First-principles data

Task: estimate the r²SCAN + spin-orbit coupling result for AlGePo (R-3m).
Answer: energy separation of the spin-split valence bands 0.00 meV, spin-splitting parameter α of the valence band 0.00 eV Å, CB spin splitting 0.00 meV and spin-splitting parameter α of the conduction band 0.00 eV Å

Task: estimate the r²SCAN + spin-orbit coupling result for BaSrYNbO₆ (P1̄, No. 2).
Answer: energy separation of the spin-split valence bands 0.00 meV, spin-splitting parameter α of the valence band 0.00 eV Å, CB spin splitting 0.00 meV and spin-splitting parameter α of the conduction band 0.00 eV Å

Q: What does r²SCAN + spin-orbit coupling give for KTl₂In₃F₁₂ (R3̄m, No. 166)?
A: The energy separation of the spin-split valence bands is 0.00 meV, the spin-splitting parameter α of the valence band is 0.00 eV Å, the CB spin splitting is 0.00 meV and the spin-splitting parameter α of the conduction band is 0.00 eV Å.

Task: estimate the r²SCAN + spin-orbit coupling result for Pb(PF₆)F (P1̄, No. 2).
Answer: energy separation of the spin-split valence bands 0.00 meV, spin-splitting parameter α of the valence band 0.00 eV Å, CB spin splitting 0.00 meV and spin-splitting parameter α of the conduction band 0.00 eV Å

Q: What does r²SCAN + spin-orbit coupling give for KPd₂S₃ (R3̄m, No. 166)?
A: The energy separation of the spin-split valence bands is 0.00 meV, the spin-splitting parameter α of the valence band is 0.00 eV Å, the CB spin splitting is 0.00 meV and the spin-splitting parameter α of the conduction band is 0.00 eV Å.

Q: What does r²SCAN + spin-orbit coupling give for NaAlSi3O8 (P-1)?
A: The energy separation of the spin-split valence bands is 0.00 meV, the spin-splitting parameter α of the valence band is 0.00 eV Å, the CB spin splitting is 0.00 meV and the spin-splitting parameter α of the conduction band is 0.00 eV Å.

Q: What does r²SCAN + spin-orbit coupling give for PdHfSe₂ (P2₁/c, No. 14)?
A: The energy separation of the spin-split valence bands is 0.00 meV, the spin-splitting parameter α of the valence band is 0.00 eV Å, the CB spin splitting is 0.00 meV and the spin-splitting parameter α of the conduction band is 0.00 eV Å.

Q: What does r²SCAN + spin-orbit coupling give for NaY3SiS7 (P63)?
A: The energy separation of the spin-split valence bands is 26 meV, the spin-splitting parameter α of the valence band is 0.28 eV Å and the CB spin splitting is 0.00 meV.

Task: estimate the r²SCAN + spin-orbit coupling result for CaLaAgF₆ (P3, No. 143).
Answer: energy separation of the spin-split valence bands 0.00 meV and CB spin splitting 0.00 meV

Task: estimate the r²SCAN + spin-orbit coupling result for C₂₂H₂₀N₂O₈ (P1̄, No. 2).
Answer: energy separation of the spin-split valence bands 0.00 meV, spin-splitting parameter α of the valence band 0.00 eV Å, CB spin splitting 0.00 meV and spin-splitting parameter α of the conduction band 0.00 eV Å

Task: estimate the r²SCAN + spin-orbit coupling result for Cs₃Tl₃GeBr₈ (R3̄m, No. 166).
Answer: energy separation of the spin-split valence bands 0.00 meV, spin-splitting parameter α of the valence band 0.00 eV Å, CB spin splitting 0.00 meV and spin-splitting parameter α of the conduction band 0.00 eV Å

Q: What does r²SCAN + spin-orbit coupling give for LaAs3O9 (C2221)?
A: The energy separation of the spin-split valence bands is 0.00 meV and the CB spin splitting is 0.00 meV.

Task: estimate the r²SCAN + spin-orbit coupling result for RbPb2F5 (Immm).
Answer: energy separation of the spin-split valence bands 0.00 meV, spin-splitting parameter α of the valence band 0.00 eV Å, CB spin splitting 0.00 meV and spin-splitting parameter α of the conduction band 0.00 eV Å

Task: estimate the r²SCAN + spin-orbit coupling result for Bi4SnS7 (P-3m1).
Answer: energy separation of the spin-split valence bands 0.00 meV, spin-splitting parameter α of the valence band 0.00 eV Å, CB spin splitting 0.00 meV and spin-splitting parameter α of the conduction band 0.00 eV Å

Q: What does r²SCAN + spin-orbit coupling give for Li₂Cu₄S₃ (C2/m, No. 12)?
A: The energy separation of the spin-split valence bands is 0.00 meV, the spin-splitting parameter α of the valence band is 0.00 eV Å, the CB spin splitting is 0.00 meV and the spin-splitting parameter α of the conduction band is 0.00 eV Å.

Task: estimate the r²SCAN + spin-orbit coupling result for PbCl2-type barium chlorobromide.
Answer: energy separation of the spin-split valence bands 0.00 meV, spin-splitting parameter α of the valence band 0.00 eV Å, CB spin splitting 0.00 meV and spin-splitting parameter α of the conduction band 0.00 eV Å